Crystal  Symmetry  Theory  Result
Y4NiPt3  Pmm2  r2SCAN meta-GGA  conventional cell volume (Z = 1) 173.6 Å³
Mn3RhC  Pm-3m  r2SCAN meta-GGA  cell volume 61.15 Å³; number of formula units Z 1
uranous oxide (UO2)  Fm-3m  r2SCAN+D3  unit cell volume 162.4 Å³; number of formula units Z 4; volume per atom 13.53 Å³
Bi2MgTe4  R-3m  r2SCAN+rVV10  unit cell volume (hexagonal axes, 21 atoms) 684.2 Å³